{"compound": "Eu₂PI", "space_group": "R-3m, No. 166", "system": "neutral missing iodine atom, 28-atom supercell, elemental reference states", "method": "GGA-PBEsol", "energy of formation [eV]": 3.67}
{"compound": "Ti₂CuSn", "space_group": "P4/mmm, No. 123", "system": "neutral antisite titanium on the tin sublattice, 32-atom supercell, elemental reference states", "method": "r²SCAN", "energy of formation [eV]": 1.61}
{"compound": "HfPtGe", "space_group": "Pnma, No. 62", "system": "neutral platinum interstitial, 24-atom supercell, elemental reference states", "method": "rev-vdW-DF2", "remark": "doubtful: it includes the strain energy of another functional's geometry", "energy of formation [eV]": 4.63}
{"compound": "SnPt₃S₄Se₄", "space_group": "P3m1, No. 156", "system": "neutral antisite sulfur on the platinum sublattice (site 2 of 3), 48-atom supercell, elemental reference states", "method": "PET-OMat-S (machine-learned potential)", "remark": "doubtful: it includes the strain energy of another functional's geometry", "energy of formation [eV]": 2.31}
{"compound": "Ir₂ZnGa", "space_group": "P4/mmm, No. 123", "system": "neutral antisite iridium on the zinc sublattice, 32-atom supercell, elemental reference states", "method": "GGA-PBEsol", "remark": "doubtful", "energy of formation [eV]": 1.95}
{"compound": "Ca₃Pd₈Au", "space_group": "Cm, No. 8", "system": "neutral missing calcium atom (next to 3 Au, 1 Ca and 12 Pd), 36-atom supercell, elemental reference states", "method": "PET-OMAD-S (machine-learned potential)", "energy of formation [eV]": 4.12}
{"compound": "ordered Hf₀.₅Ti₀.₅Cr₂", "space_group": "F-43m, No. 216", "system": "neutral antisite chromium on the titanium sublattice, 24-atom supercell, elemental reference states", "method": "SCAN+rVV10", "remark": "doubtful: it includes the strain energy of another functional's geometry", "energy of formation [eV]": 1.76}
{"compound": "Ta₃MoS₇Se", "space_group": "R3m, No. 160", "system": "neutral antisite selenium on the tantalum sublattice (site 3 of 3), 36-atom supercell, elemental reference states", "method": "PET-MAD-S 1.6 (machine-learned potential)", "remark": "doubtful: it includes the strain energy of another functional's geometry", "energy of formation [eV]": 5.21}
{"compound": "ordered Sc₀.₃₇₅In₀.₁₂₅Al₀.₅N", "space_group": "Pm, No. 6", "system": "neutral missing aluminum atom (site 3 of 4), 48-atom supercell, elemental reference states", "method": "r²SCAN+rVV10", "remark": "doubtful: it includes the strain energy of another functional's geometry", "energy of formation [eV]": 9.14}
{"compound": "Cu₃Mo₂O₉", "space_group": "P-1, No. 2", "system": "neutral missing oxygen atom, 2i site at (0.03, 0.02, 0.33), O-rich conditions", "method": "r²SCAN", "energy of formation [eV]": 2.43}
{"compound": "Ti₅Ru₄Ga", "space_group": "P4/mmm, No. 123", "system": "neutral missing ruthenium atom (site 1 of 2), 40-atom supercell, elemental reference states", "method": "HSE", "remark": "doubtful: it includes the strain energy of another functional's geometry", "energy of formation [eV]": 3.12}
{"compound": "CaMg₆Y", "space_group": "P-6m2, No. 187", "system": "neutral missing magnesium atom (site 2 of 2), 48-atom supercell, elemental reference states", "method": "r²SCAN-L", "remark": "doubtful: it includes the strain energy of another functional's geometry", "energy of formation [eV]": 1.04}